Computed values

r2SCAN+U+rVV10 predicts that Cs3Mo2Br9 (P63/mmc) has a mean atoms-in-molecules (AIM) charge on Cs of 0.86 e, a mean atoms-in-molecules (AIM) charge on Mo of 1.50 e and a mean atoms-in-molecules (AIM) charge on Br of -0.62 e. DFT-r2SCAN gives IrAs3O9 (P-1) a mean atoms-in-molecules (AIM) charge on Ir of 1.61 e, a mean atoms-in-molecules (AIM) charge on As of 2.80 e and a mean atoms-in-molecules (AIM) charge on O of -1.11 e. r2SCAN+rVV10 gives KGe3AsP2 (Pmc21) a mean atoms-in-molecules (AIM) charge on K of 0.80 e, a mean atoms-in-molecules (AIM) charge on Ge of 0.41 e, a mean atoms-in-molecules (AIM) charge on As of -0.52 e and a mean atoms-in-molecules (AIM) charge on P of -0.76 e. DFT-r2SCAN predicts that Co5FeMn6 (Immm) has a mean atoms-in-molecules (AIM) charge on Mn of 0.44 e, a mean atoms-in-molecules (AIM) charge on Fe of -0.25 e and a mean atoms-in-molecules (AIM) charge on Co of -0.48 e.